First-principles data

| crystal | symmetry | lab value | functional | result |
|---|---|---|---|---|
| Ca-Rh-Au compound Ca4RhAu3 | R-3m | - | DFT (r2SCAN) | energy above hull (E_hull) 47 meV atom⁻¹; E_coh 3.70 eV/atom; total DOS at the Fermi energy 0.51 per eV per atom; band value of the electronic specific heat coefficient 9.52 mJ/(mol K²); density 7.89 g/cm^3; formation enthalpy with spin-orbit coupling -0.697 eV/atom |
| TiN (titanium mononitride) | - | linear thermal expansion coefficient 9.3 10⁻⁶/K (cubic), heat capacity 36.8 J/(mol K) (cubic), standard entropy 7.24 cal/(mol K) (S(298.15 K) - S(0 K)) | PET-OMAD-S (machine-learned potential) | coefficient of linear expansion at 300 K averaged over the three principal axes 5.709 ×10⁻⁶ K⁻¹; Grüneisen γ(300 K) 1.477; C_p(300 K) 36.92 J/(mol K); S_298.15 30.80 J/(mol K) |